DFT results

| compound | space group | method | result |
|---|---|---|---|
| LaYPtPd | F-43m | rVV10 | unit-cell volume 380.6 Å³; number of atoms in the cell 16; volume per atom 23.79 Å³ |
| Si3 U1 | Pm-3m, no. 221 | r²SCAN | unit-cell volume (Z = 1) 65.24 Å³ |
| SrPbTi2O6 | Pmm2 | SevenNet-0 (machine-learned potential) | unit-cell volume (10 atoms) 140.4 Å³ |
| β-K3AlF6 | - | vdW-DF2 | unit-cell volume (Z = 10) 1589 Å³ |
| CmCl5 | P-1, no. 2 | r2SCAN+rVV10 | unit-cell volume 176.2 Å³; number of atoms in the cell 6 |
| In4 Ir1 Rh3 | Im-3m, no. 229 | TM | unit-cell volume 262.6 Å³; number of formula units Z 2; volume per atom 16.41 Å³ |
| Hg1 Pb2 S2 Se2 Sn1 | Pm, no. 6 | PET-MAD-S 1.6 (machine-learned potential) | unit-cell volume 656.8 Å³; number of formula units Z 3 |
| As7 Ga2 In5 | R3m, no. 160 | SG4 | unit-cell volume (hexagonal axes, 42 atoms) 1115 Å³; volume per atom 26.56 Å³ |